Calculated properties

Task: estimate the HSE06 result for ZnCd5Se3Te3 (space group Pm).
Answer: average of the 4 shortest interatomic distances from the Zn site 2.602 angstrom